First-principles data

compound  space group  case  functional  remark  result
monoclinic Al2Si2O7  C2/c  Si antisite on the Al site  r²SCAN with HSE06 band edges  -  (2-/3-) thermodynamic transition level above the valence band edge 6.95 eV; (2-/3-) thermodynamic transition level below the conduction band edge 0.23 eV
wolframite-type ScTaO4  -  Sc antisite on the Ta site  HSE06  further charges may be stable  (-/2-) thermodynamic transition level above the valence band edge 1.34 eV; (-/2-) thermodynamic transition level below the conduction band edge 4.48 eV
baddeleyite-type TiO2  -  N dopant on an O site, site 4e at 0.05 0.74 0.54  HSE06  further charges may be stable  (3+/+) thermodynamic transition level above the valence band edge 1.49 eV; (3+/+) thermodynamic transition level below the conduction band edge 2.35 eV; (+/-) thermodynamic transition level above the valence band edge 1.56 eV; (+/-) thermodynamic transition level below the conduction band edge 2.28 eV
monoclinic AgZnInTe3  Cm  N dopant on a Te site, site 2a at 0.17 0 0.94  r²SCAN+rVV10 with HSE06 band edges  -  (0/-) thermodynamic transition level above the valence band edge 0.03 eV; (0/-) thermodynamic transition level below the conduction band edge 0.99 eV
α-cristobalite GeO2  P41212  Sb dopant on a Ge site  HSE06  -  (+/0) thermodynamic transition level above the valence band edge 3.75 eV; (+/0) thermodynamic transition level below the conduction band edge 1.70 eV; (0/-) thermodynamic transition level above the valence band edge 3.79 eV; (0/-) thermodynamic transition level below the conduction band edge 1.65 eV
triclinic Hg2P2O7·2H2O  P-1  N dopant on an O site, site 2i at 0.12 0.17 0.56  r²SCAN with HSE06 band edges  -  (+/-) thermodynamic transition level above the valence band edge 1.95 eV; (+/-) thermodynamic transition level below the conduction band edge 1.82 eV
CaB4O7  Pmn21  Ca vacancy  r²SCAN with HSE06 band edges  -  (-/2-) thermodynamic transition level above the valence band edge 2.15 eV; (-/2-) thermodynamic transition level below the conduction band edge 6.43 eV
monoclinic Y2Mo4O15  P21/c  interstitial H atom  r²SCAN with HSE06 band edges  further charges may be stable  (+/0) thermodynamic transition level above the valence band edge 2.94 eV; (+/0) thermodynamic transition level below the conduction band edge 1.86 eV
tetragonal KH4F5  I41/a  vacant F site, site 4b at 0 0.25 0.62  HSE06  -  (+/-) thermodynamic transition level above the valence band edge 7.08 eV; (+/-) thermodynamic transition level below the conduction band edge 2.87 eV
tetragonal Zn2OS  I-42d  F dopant on an O site  HSE06  -  (+/0) thermodynamic transition level above the valence band edge 2.53 eV; (+/0) thermodynamic transition level below the conduction band edge 0.03 eV
orthorhombic ZnBeTe2  Pmn21  Li dopant on a Be site  HSE06  -  (0/-) thermodynamic transition level above the valence band edge 0.06 eV; (0/-) thermodynamic transition level below the conduction band edge 2.56 eV
tetragonal HfSiO4  I41/amd  complex of a B dopant on a Si site and a P dopant on a Si site  PBE0  -  (2+/+) thermodynamic transition level above the valence band edge 0.75 eV; (+/0) thermodynamic transition level above the valence band edge 1.32 eV; (0/2-) thermodynamic transition level above the valence band edge 6.37 eV
Bi3GaS6  Cmc21  Pb on Bi's site, site 8b at 0.19 0.4 0.07  r²SCAN+rVV10 with HSE06 band edges  -  (3+/+) thermodynamic transition level above the valence band edge 0.54 eV; (3+/+) thermodynamic transition level below the conduction band edge 1.61 eV; (+/-) thermodynamic transition level above the valence band edge 0.88 eV; (+/-) thermodynamic transition level below the conduction band edge 1.26 eV
tetragonal MgHg2CdTe4  I-42m  N dopant on a Te site  DD-RSH-CAM  -  (+/-) thermodynamic transition level above the valence band edge 0.31 eV; (+/-) thermodynamic transition level below the conduction band edge 1.11 eV
triclinic K3Ge(OH)S3·H2O  P-1  Co dopant on a Ge site  DD-RSH-CAM  further charges may be stable  (0/-) thermodynamic transition level above the valence band edge 1.54 eV; (0/-) thermodynamic transition level below the conduction band edge 4.31 eV; (-/2-) thermodynamic transition level above the valence band edge 3.11 eV; (-/2-) thermodynamic transition level below the conduction band edge 2.74 eV
amorphous La0.4O0.6  -  interstitial N atom, mean over sites  HSE06  this method failed its lab check; a learned potential made the glass  (2-/3-) thermodynamic transition level above the valence band edge 2.42 eV; (2-/3-) thermodynamic transition level below the conduction band edge 2.37 eV; (+/-) thermodynamic transition level above the valence band edge 2.23 eV; (+/-) thermodynamic transition level below the conduction band edge 2.55 eV; (-/3-) thermodynamic transition level above the valence band edge 2.78 eV; (-/3-) thermodynamic transition level below the conduction band edge 2.00 eV